Simulation summary

With WC, we obtain for D022 Al3Ta (space group I4/mmm) a density of states within about 0.4 eV of the Fermi level of 0.193 states/eV per atom.
With r2SCAN, we obtain for Ca2SiS4(001) surface (space group Fddd) (film thickness 11.2 Å) a surface ionization energy of 6.3 eV.
With r2SCAN+rVV10, we obtain for a film of orthorhombic FeAl3Si2(001) on cubic BaSnO3(100) (remark: this method failed a lab check: work of separation) a work of separation of 4.12 J/m².
With r2SCAN, we obtain for dilute B incorporated on the Si sublattice in PdNiSi2 (space group P2_1/m) a heat of solution at saturation of 1.41 eV and a change of volume of -6.6 Å³ per solute atom.
Calculations on Sn6CoLa (space group P4/mmm) with r2SCAN+rVV10 yield a density of states within about 0.2 eV of the Fermi level of 0.884 states/eV per atom.
With r2SCAN, we obtain for Ti2PbO6 (space group C2/m) a binding energy of a hydrogen-like donor of 12.6 meV, an orbital radius of a hydrogen-like donor of 17.9 Å and a static permittivity that screens a point charge of 31.4.
Calculations on ordered ZnSn0.5Si0.5Sb1.5P0.5 (space group P1) with PBEsol yield an energy of formation of 0.0 eV per atom.
Calculations on La2Zn2Si (space group C2/m) with r2SCAN yield a field gradient Vzz (Si) of 1.19 ×10²¹ V/m² and a field gradient's asymmetry (Si) of 0.96.
Calculations on IrZr2Ge (space group P2_1/m) with r2SCAN yield a resistivity times mean free path along worst axis of 17.0 ×10⁻¹⁶ Ω m².
With HSE06 + SOC, we obtain for Hf2ZrSe6 (space group C2/m) a undoped conductivity over relaxation time (best conducting, 600 K) of 0.0062 ×10¹⁸ per Ω m s, a undoped conductivity over relaxation time (best conducting, 900 K) of 0.14 ×10¹⁸ per Ω m s, a undoped conductivity over relaxation time (second, 600 K) of 0.0058 ×10¹⁸ per Ω m s, a undoped conductivity over relaxation time (second, 900 K) of 0.13 ×10¹⁸ per Ω m s, a undoped conductivity over relaxation time (third, 600 K) of 0.0015 ×10¹⁸ per Ω m s and a undoped conductivity over relaxation time (third, 900 K) of 0.038 ×10¹⁸ per Ω m s.
With r2SCAN, we obtain for TiZnCsOF5 (space group Imma) an electron density of states mass of 7.0 m_e, an effective density of conduction states at 300 K of 4.7e+20 per cm³, a distance to the next conduction band of 0.03 eV, a hole mass of 1.6 m_e, a hole density of states mass of 4.4 m_e and an effective density of valence states at 300 K of 2.3e+20 per cm³.
Calculations on Na2HPO3·5H2O (space group Pmn2_1) with r2SCAN+rVV10 yield an electron mass (along a) of 0.71 m_e, an electron mass (along b) of 0.72 m_e and an electron mass (along c) of 1.1 m_e.
Calculations on the (10-11) surface of Li4Sn (space group R-3m) with r2SCAN yield a surface energy of 0.5 J/m².
Calculations on SrCsAs (space group P4/nmm) with BEEF-vdW yield a lowest optical phonon at the zone centre (negative if imaginary) of 27.78 cm⁻¹.
Calculations on InCu2Ba2 (space group Cmmm) with r2SCAN (remark: metallic, and in good metals electrons carry most of the heat) yield a bulk over shear modulus of 1.78, a longitudinal sound speed of 2.94 km/s, a transverse sound speed of 1.67 km/s, a mean sound speed of 1.85 km/s, a Debye temperature of 178 K and a minimum lattice thermal conductivity of 0.36 W/(m K).
With r2SCAN+D3(BJ), we obtain for LuY2F3Br6 (space group C2/m) a mean distance from Y to its 2 nearest neighbours of 2.155 Å and a mean distance from Lu to its 2 nearest neighbours of 2.118 Å.
Calculations on AgPd4Mn3 (space group Pmmm) with r2SCAN yield a mean Bader charge (Mn) of 0.84 e, a mean Bader charge (Pd) of -0.61 e and a mean Bader charge (Ag) of -0.09 e.
Calculations on BaCrTeO6 (space group C2) (at 600 K) with r2SCAN yield a frequency below which heat is carried in 100 nm grains (50%) of 64 cm-1 and a frequency below which heat is carried in 100 nm grains (90%) of 307 cm-1.
With r2SCAN, we obtain for VCoS2 (space group Pnma) a site moments (Co) of -1.65 μB and a site moments (V) of 1.58 μB.
With r2SCAN, we obtain for La2MgAu4Zn3 (space group P-4m2) a states at the Fermi level of 0.65 per eV per atom.
Calculations on RhLi2O2F (space group P-3m1) with r2SCAN+D3(BJ) yield an energy of formation of -2.0 eV per atom.
Calculations on InAuPtMg (space group P4mm) with r2SCAN yield a quadrupole coupling size (In) of 60.4 MHz and a highest NQR line (In) of 10.1 MHz.
Calculations on a BaZrO3/PbZrO3 heterostructure, pseudomorphic on LaInO3(001) with a dielectric-dependent hybrid + SOC yield a hole barrier from the first layer into the second of -1.102 eV, a calculated first layer's gap of 5.265 eV and a calculated second layer's gap of 3.536 eV.
Calculations on a self-trapped hole in Mg3HgS4 (space group P-43m) with r2SCAN yield a trapping energy of 0.22 eV, a level above valence band of 1.17 eV and a distortion energy of 0.95 eV.
With r2SCAN+rVV10, we obtain for NdTe3 (space group Cmcm) an electrons per atom (filled shells, Nd 5d) of 2.1, an electrons per atom (filled shells, Te 5s) of 1.8, a band centre from the Fermi level (filled shells, Te 5s) of -11.02 eV, an electrons per atom (filled shells, Te 5p) of 4.2 and a band centre from the Fermi level (filled shells, Te 5p) of -2.62 eV.
Calculations on the 151Eu Mössbauer spectrum of Cd2Eu2KSb3 (space group Pnma) with r2SCAN+rVV10 yield a mean isomer shift against EuF3 of -11.3 mm/s.
With r2SCAN, we obtain for AlSrIO6 (space group P312) an energy of formation of -2.0 eV per atom.
Calculations on RhTiAs (space group P-62m) with r2SCAN yield an energy of formation of -0.9 eV per atom.
With r2SCAN, we obtain for KNaZnP2O7 (space group P21/c) a mean on site force constant (K) of 25 N/m, a mean on site force constant (Na) of 67 N/m, a mean on site force constant (Zn) of 201 N/m, a mean on site force constant (P) of 1026 N/m and a mean on site force constant (O) of 357 N/m.
With r2SCAN, we obtain for Al2ZnPd2Sc (space group P-3m1) an electrons per atom (filled shells, Al 3p) of 2.5 and a band centre from the Fermi level (filled shells, Al 3p) of -3.42 eV.
Calculations on CaCuF4 (space group I4/mcm) (at 600 K) with r2SCAN yield a frequency below which heat is carried (50%) of 61 cm-1 and a frequency below which heat is carried (90%) of 233 cm-1.
Calculations on TiNa2CsBr6 (space group P1) with r2SCAN+U+rVV10 yield an energy above hull of 78 meV/atom and a density of 3.71 g/cm³.